{"formula": "Co2Ge", "sg": "Pnma", "case": "at 300 K", "xc": "DFT-r2SCAN", "remark": "metallic, and in good metals electrons carry most of the heat; the lattice part leaves out scattering by electrons, so may be too high", "a-axis lattice thermal conductivity [W/(m·K)]": 3.2, "lattice thermal conductivity along the b axis [W/(m·K)]": 5.4, "c-axis phonon thermal conductivity kph [W/(m·K)]": 4.2}
{"formula": "Nb₂CrO₆", "sg": "C2/c", "case": "evaluated at temperature T = 300 K", "xc": "r2SCAN+U", "lattice component of thermal conductivity (κl) [W/(m·K)]": 5.4, "kL (no isotope scattering) [W/(m·K)]": 5.4, "lattice thermal conductivity at a grain size of 100 nm [W/(m·K)]": 4.0, "phononic thermal diffusivity [mm²/s]": 2.3, "heat capacity at constant volume (Cv) [MJ/(m³ K)]": 2.39, "heat-capacity-weighted anharmonic linewidth (% of frequency)": 1.9}
{"formula": "ordered Mg₀.₈₇₅Cd₀.₀₆₂₅Zn₀.₀₆₂₅O", "sg": "Pmmm", "case": "evaluated at temperature T = 300 K", "xc": "DFT-r2SCAN", "a-axis lattice thermal conductivity [W/(m·K)]": 18, "lattice thermal conductivity along the b axis [W/(m·K)]": 16, "c-axis phonon thermal conductivity kph [W/(m·K)]": 15}
{"formula": "CrB-type NiB", "case": "evaluated at temperature T = 600 K", "xc": "DFT-r2SCAN", "remark": "metallic, and in good metals electrons carry most of the heat; by r2SCAN, their part is 75 W/(m K) at 300 K; the lattice part leaves out scattering by electrons, so may be too high", "a-axis lattice thermal conductivity [W/(m·K)]": 8.9, "lattice thermal conductivity along the b axis [W/(m·K)]": 9.4, "c-axis phonon thermal conductivity kph [W/(m·K)]": 12}
{"formula": "MgTeO₄", "sg": "P2₁/c", "case": "evaluated at temperature T = 300 K", "xc": "DFT-r2SCAN", "lattice component of thermal conductivity (κl) [W/(m·K)]": 19, "kL (no isotope scattering) [W/(m·K)]": 19, "lattice thermal conductivity at a grain size of 100 nm [W/(m·K)]": 11, "phononic thermal diffusivity [mm²/s]": 7.1, "heat capacity at constant volume (Cv) [MJ/(m³ K)]": 2.66, "heat-capacity-weighted anharmonic linewidth (% of frequency)": 0.93}
{"formula": "ZrLaBaN₃", "sg": "P2₁/m", "case": "evaluated at temperature T = 600 K", "xc": "DFT-r2SCAN", "lattice component of thermal conductivity (κl) [W/(m·K)]": 2.3, "kL (no isotope scattering) [W/(m·K)]": 2.3, "lattice thermal conductivity at a grain size of 100 nm [W/(m·K)]": 2.0, "phononic thermal diffusivity [mm²/s]": 1.0, "heat capacity at constant volume (Cv) [MJ/(m³ K)]": 2.24, "heat-capacity-weighted anharmonic linewidth (% of frequency)": 6.9}
{"formula": "Ga2TeSe4", "sg": "I4/m", "case": "at 600 K", "xc": "r2SCAN+rVV10", "lattice component of thermal conductivity (κl) [W/(m·K)]": 2.2, "kL (no isotope scattering) [W/(m·K)]": 2.3, "lattice thermal conductivity at a grain size of 100 nm [W/(m·K)]": 1.6, "phononic thermal diffusivity [mm²/s]": 1.4, "heat capacity at constant volume (Cv) [MJ/(m³ K)]": 1.59, "heat-capacity-weighted anharmonic linewidth (% of frequency)": 2.8}
{"formula": "Sn4SeS3", "sg": "Pm", "case": "at 300 K", "xc": "r2SCAN+rVV10", "a-axis lattice thermal conductivity [W/(m·K)]": 1.5, "lattice thermal conductivity along the b axis [W/(m·K)]": 3.4, "c-axis phonon thermal conductivity kph [W/(m·K)]": 0.98}